DFT results

Formula, Space group, Functional, Volume of the unit cell (24 atoms) [Å³], Volume per atom [Å³]
NaSi(CN2)N, "Pca21, no. 29", r2SCAN, 304.8, 12.70